{"compound": "Ga₆Se₅S", "space_group": "Cm", "method": "r2SCAN+D3(BJ)", "crystal density [g cm⁻³]": 4.849, "average nearest-neighbour interatomic distance [Å]": 2.411, "a-axis length [Å]": 6.469, "b-axis length [Å]": 11.20, "c-axis lattice parameter [Å]": 8.273, "cell angle beta (conventional cell) [degrees]": 105.1}
{"compound": "MgPd₇As₂", "space_group": "I4/mmm", "method": "DFT-r2SCAN", "remark": "metallic, and in good metals electrons carry most of the heat", "electronic part of the thermal conductivity at 300 K derived from the electrical resistivity via the W–F law [W/m·K]": 53, "Pugh's ductility index (B/G)": 3.19, "compressional wave velocity [km/s]": 4.70, "shear wave velocity [km/s]": 2.21, "mean sound speed [km/s]": 2.49, "characteristic Debye temperature Θ [K]": 294, "amorphous limit of the lattice thermal conductivity [W/m·K]": 0.80}
{"compound": "interface between PdSb and AlP (001)", "method": "DFT-r2SCAN", "specific interface energy γi [J/m^2]": 0.88}
{"compound": "Ir2Sn2SeS", "space_group": "P-1", "system": "4 + 4 superlattice", "method": "DFT-PBEsol", "heat of formation [eV atom⁻¹]": -0.47}